Simulation summary

YZnPO in R-3m, #166 was studied in DFT (r2SCAN), where its formation energy equals -2.1 eV per atom. Within isotropic Eliashberg theory in PBEsol, Sc$_{6}$Rh$_{7}$Al$_{16}$ intermetallic in Fm-3m, #225 is found to have an isotropic Eliashberg T$_{c}$ of 3.5 K. Within r2SCAN+U, NaCaUBr$_{6}$ (sodium calcium uranium bromide) in P-31c, #163 is found to have a size of the Ca NMR quadrupolar coupling C$_{Q}$ of 0.240 MHz, a highest Ca NQR frequency of 0.051 MHz, a principal EFG component V$_{zz}$ at the Br site of -9.74 ×10²¹ V/m², a η$_{Q}$(Br) of 0.38, a size of the Br NMR quadrupolar coupling C$_{Q}$ of 72.7 MHz and a highest Br NQR frequency of 37.2 MHz. TeSe$_{2}$ in Cmmm, #65 was studied in r2SCAN+rVV10, where its ε″ (interband, 0.5 eV) equals 26, its ε″ (interband, 0.75 eV) equals 9.5, its ε″ (interband, 1 eV) equals 5.5, its ε″ (interband, 1.25 eV) equals 4.7, its ε″ (interband, 1.5 eV) equals 4.8 and its ε″ (interband, 2 eV) equals 5.2. scandium monoselenide in P6$_{3}$/mmc, #194 was studied in DFT (r2SCAN), where its ε″ (interband, 0.5 eV) equals 68, its ε″ (interband, 0.75 eV) equals 55, its ε″ (interband, 1 eV) equals 31, its ε″ (interband, 1.25 eV) equals 22, its ε″ (interband, 1.5 eV) equals 14 and its ε″ (interband, 2 eV) equals 5.5. Within DFT (r2SCAN), ScHfZr2 in R3m is found to have a reflectivity (450 nm) of 53 %, a reflectivity (550 nm) of 56 %, a reflectivity (633 nm) of 58 % and a reflectivity (650 nm) of 58 %. CoPd$_{3}$ intermetallic in R-3m, #166 (at 15 GPa) was studied in hybrid DFT (HSE06), where its DOS within ~0.2 eV of E$_{F}$ equals 0.383 states/eV per atom, its spin polarization around the Fermi energy equals -36.23 % and its largest on-site spin moment equals 2.293 Bohr magnetons. When CoPd3 (phase not stated) at ambient pressure is measured, the ordered moment is 2 μB (for Co, neutron diffraction). Fe2C in I4/mcm (on the lattice of Fe2B) was studied in r2SCAN+rVV10, where its DOS within ~0.2 eV of E$_{F}$ equals 0.545 states/eV per atom, its spin polarization around the Fermi energy equals -32.22 % and its largest on-site spin moment equals 2.644 Bohr magnetons. Within DFT (PBEsol), NiCo$_{4}$Pd intermetallic in P3m1, #156 is found to have a density of 9.904 g cm⁻³, an average distance from each atom to its closest neighbor of 2.430 Å, a cell length a of 2.529 Å, a unit-cell parameter c of 12.13 Å and an avg. NN distance at the Ni site (12 neighbors) of 2.533 Å. BaInSb in Pnma was studied in r2SCAN+rVV10, where its density of states at the Fermi level equals 0.081 per eV per atom. A15 vanadium-gallium (spins alternating (111) planes) was studied in DFT (LDA) (remark: doubtful: it includes the strain energy of another functional's geometry), where its energy difference E − E$_{FM}$ (reference initialized as FM) equals -0.01 meV per V atom. Within r2SCAN with spin–orbit coupling, negative charge carriers (e⁻) in scandium tantalate in Pnc2, #30 is found to have a highest power factor normalised by the relaxation time at 300 K with a Seebeck coefficient of magnitude no less than 100 microvolts per K of 7.5 ×10¹⁰ W/(m K² s).